DFT results

Cd2HgSe3 in Cmc21, No. 36 by N12 => cell volume V (24 atoms) 692.6 Å³
CuLi5S3 in P3m1, No. 156 by DFT-r2SCAN => cell volume V 133.8 Å³, number of atoms in the cell 9, volume per atom 14.87 Å³
SrTiO3 in P4mm by DFT (LDA) => cell volume V (Z = 1) 57.58 Å³
Cd2MgS3 in I-4m2, No. 119 by DFT (LDA) => cell volume V 277.2 Å³, number of formula units Z 2, volume per atom 23.10 Å³
Ge2SSe in R-3m, No. 166 by DFT-PBEsol => cell volume V (hexagonal axes) 242.8 Å³, number of atoms in the cell 12
face-centered cubic W by DFT (LDA) => cell volume V (4 atoms) 62.60 Å³
Cu4NbRu in F-43m, No. 216 by DFT-HSE06 => cell volume V 305.3 Å³, number of formula units Z 4
alpha-WB in I41/amd by SevenNet-0 (machine-learned potential) => cell volume V 168.9 Å³, number of formula units Z 8
Hg2MgTe3 in Cc, No. 9 by DFT-r2SCAN => cell volume V (24 atoms) 837.5 Å³
ZrPd2In in Fm-3m by optB88-vdW => cell volume V (16 atoms) 291.2 Å³
Bi2PbTe4 in I-4m2, No. 119 by GFN1-xTB (tight binding) => cell volume V (Z = 2) 452.7 Å³
Ag2CdLa in R-3m, No. 166 by TPSS => cell volume V (hexagonal axes, 12 atoms) 279.1 Å³
Ge2N4Si in I-42d, No. 122 by DFT-r2SCAN => cell volume V 299.2 Å³, number of formula units Z 4, volume per atom 10.69 Å³
HfMn4Pt15 in P4/mmm, No. 123 by DFT-r2SCAN => cell volume V (20 atoms) 303.6 Å³
ceria (CeO2) in Fm-3m by DFT-HSE06 => cell volume V 157.0 Å³, number of atoms in the cell 12, volume per atom 13.08 Å³
Ge2Si in Imm2, No. 44 by DFT-r2SCAN => cell volume V 261.6 Å³, number of formula units Z 4
AlRu in Pmmn, No. 59 by AM05 => cell volume V 54.66 Å³, number of formula units Z 2
NbSSe in P-1, No. 2 by PBE+D3(BJ) => cell volume V 237.8 Å³, number of atoms in the cell 12, volume per atom 19.81 Å³
Hg2S4SeZn3 in Cm, No. 8 by DFT-PBEsol => cell volume V 440.9 Å³, number of formula units Z 2
Cd8S3Se5 in R3m, No. 160 by DFT-PBEsol => cell volume V (hexagonal axes, 48 atoms) 1286 Å³
GaGeIr2Sr2 in P4mm, No. 99 by r2SCAN-L => cell volume V (Z = 1) 140.1 Å³
AlNiS2 in I212121, No. 24 by DFT-r2SCAN => cell volume V (Z = 4) 284.2 Å³, volume per atom 17.76 Å³
AlW in P-6m2, No. 187 by DFT-PBE => cell volume V 31.32 Å³, number of formula units Z 1
Ga3Ge2 in Cmmm, No. 65 by DFT-r2SCAN => cell volume V (Z = 4) 406.8 Å³, volume per atom 20.34 Å³
AgKO in P4/nmm, No. 129 by DFT-PBEsol => cell volume V 100.9 Å³, number of atoms in the cell 6, volume per atom 16.81 Å³
CaNiAg in Imma by r2SCAN+rVV10 => cell volume V (Z = 4) 216.0 Å³
CdNa2Se2 in Ibam, No. 72 by PET-OMat-S+D3(BJ) (machine-learned potential) => cell volume V (20 atoms) 505.3 Å³
PtSi3Sr in I4mm, No. 107 by PET-OMAD-S (machine-learned potential) => cell volume V 181.6 Å³, number of atoms in the cell 10, volume per atom 18.16 Å³
GaNi8Zr3 in R3m, No. 160 by DFT-r2SCAN => cell volume V (hexagonal axes) 478.4 Å³, number of formula units Z 3
wurtzite ClCu in P63mc, No. 186 by PBEsol+U => cell volume V (4 atoms) 74.50 Å³
O2U in Fm-3m, No. 225 by RPBE => cell volume V 162.8 Å³, number of formula units Z 4
CdCl2-type Cl2Ni by rVV10 => cell volume V (hexagonal axes) 179.5 Å³, number of formula units Z 3